Simulation summary

Within r2SCAN meta-GGA, strontium calcium iridium oxide (SrCa2IrO5) in Immm is found to have a ΔE_hull of 52 meV atom⁻¹, an atomisation energy per atom of 5.46 eV atom⁻¹ and a mass per unit volume of 6.03 g/cm^3.

LiHF in Fmmm was studied in r2SCAN+rVV10, where its ΔE_hull equals 58 meV atom⁻¹, its atomisation energy per atom equals 3.69 eV atom⁻¹ and its mass per unit volume equals 1.79 g/cm^3.

Within r2SCAN+U, Li2PuCl6 in P42/mnm is found to have a ΔE_hull of 0.0 meV atom⁻¹ and a mass per unit volume of 3.59 g/cm^3.

Within r2SCAN+rVV10, potassium mercury gold sulfide (KHgAuS2) in P2/c is found to have a ΔE_hull of 33 meV atom⁻¹, an atomisation energy per atom of 2.91 eV atom⁻¹, a mass per unit volume of 6.48 g/cm^3 and a formation energy E_f calculated with spin–orbit coupling (SOC) of -0.580 eV atom⁻¹.

C7H2Br2FN in P2_1/c was studied in r2SCAN+rVV10, where its ΔE_hull equals 340 meV atom⁻¹, its atomisation energy per atom equals 5.18 eV atom⁻¹ and its mass per unit volume equals 2.48 g/cm^3.

Within r2SCAN+U, CeAl2PuO6 in C2 is found to have a ΔE_hull of 3 meV atom⁻¹ and a mass per unit volume of 8.32 g/cm^3.

Within r2SCAN+U, CdCo(AsO4)(OH) in Pnma is found to have a ΔE_hull of 0.0 meV atom⁻¹ and a mass per unit volume of 5.41 g/cm^3.

Bi4SiSe7 in P-3m1 was studied in r2SCAN+rVV10, where its ΔE_hull equals 112 meV atom⁻¹, its atomisation energy per atom equals 3.16 eV atom⁻¹, its mass per unit volume equals 7.11 g/cm^3 and its formation energy E_f calculated with spin–orbit coupling (SOC) equals -0.249 eV atom⁻¹.

BaPu(BO3)2 in R-3 was studied in r2SCAN+U, where its ΔE_hull equals 57 meV atom⁻¹ and its mass per unit volume equals 5.77 g/cm^3.

CaCuSbSe3 in P2_1/m was studied in r2SCAN meta-GGA, where its ΔE_hull equals 84 meV atom⁻¹, its atomisation energy per atom equals 3.54 eV atom⁻¹, its mass per unit volume equals 5.26 g/cm^3 and its formation energy E_f calculated with spin–orbit coupling (SOC) equals -0.851 eV atom⁻¹.

Within r2SCAN meta-GGA, potassium silver fluoride (K3AgF6) in P2_1/c is found to have a ΔE_hull of 0.0 meV atom⁻¹, an atomisation energy per atom of 3.41 eV atom⁻¹ and a mass per unit volume of 3.23 g/cm^3.

Mn2InCr3Se8 in R-3m was studied in r2SCAN meta-GGA, where its ΔE_hull equals 19 meV atom⁻¹, its atomisation energy per atom equals 3.67 eV atom⁻¹ and its mass per unit volume equals 5.32 g/cm^3.